DFT results

Ti2Se3 (space group R-3c) | DFT (r2SCAN) | Ti-3d N(EF) per eV per Ti atom 0.47 | Se-4p N(EF) per eV per Se atom 0.021
Ta13W3 (space group Amm2) | DFT (r2SCAN) | Ta-5d N(EF) per eV per Ta atom 0.93 | W-5d N(EF) per eV per W atom 0.71
Zn2Ga3Al (space group Cmmm) | DFT (r2SCAN) | Zn-3d N(EF) per eV per Zn atom 0.013 | Ga-4s N(EF) per eV per Ga atom 0.14 | Ga-4p N(EF) per eV per Ga atom 0.29 | Al-3p N(EF) per eV per Al atom 0.38
NiAlAs (space group F-43m) | DFT (r2SCAN) | Ni-3d N(EF) per eV per Ni atom 0.27 | Al-3p N(EF) per eV per Al atom 0.037 | As-4s N(EF) per eV per As atom 0.044 | As-4p N(EF) per eV per As atom 0.10
YNi4Al (space group F-43m) | DFT (r2SCAN) | Y-4d N(EF) per eV per Y atom 0.27 | Ni-3d N(EF) per eV per Ni atom 0.73 | Al-3p N(EF) per eV per Al atom 0.41
Pd5CuAl6 (space group Cmmm) | DFT (r2SCAN) | Pd-4d N(EF) per eV per Pd atom 0.17 | Cu-3d N(EF) per eV per Cu atom 0.064 | Al-3p N(EF) per eV per Al atom 0.26
V5W2Al (space group I4/mmm) | DFT (r2SCAN) | V-3d N(EF) per eV per V atom 0.78 | W-5d N(EF) per eV per W atom 0.38 | Al-3p N(EF) per eV per Al atom 0.054
Zr3P (space group Pnma) | DFT (r2SCAN) | Zr-4d N(EF) per eV per Zr atom 0.93 | P-3p N(EF) per eV per P atom 0.091
Na5PbO5 (space group C2/m) | DFT (r2SCAN) | Pb-6s N(EF) per eV per Pb atom 0.00 | Pb-6p N(EF) per eV per Pb atom 0.006 | O-2p N(EF) per eV per O atom 0.56
Rh4Ga3Ge (space group P4/mmm) | DFT (r2SCAN) | Rh-4d N(EF) per eV per Rh atom 0.43 | Ga-4s N(EF) per eV per Ga atom 0.089 | Ga-4p N(EF) per eV per Ga atom 0.13 | Ge-4s N(EF) per eV per Ge atom 0.10 | Ge-4p N(EF) per eV per Ge atom 0.18
Ag2MgCl5 (space group C2/m) | r2SCAN+rVV10 | Ag-4d N(EF) per eV per Ag atom 0.52 | Cl-3p N(EF) per eV per Cl atom 0.31
Ca2Au4AlSi3 (space group P-4m2) | DFT (r2SCAN) | Ca-3d N(EF) per eV per Ca atom 0.32 | Au-5d N(EF) per eV per Au atom 0.11 | Al-3p N(EF) per eV per Al atom 0.35 | Si-3p N(EF) per eV per Si atom 0.45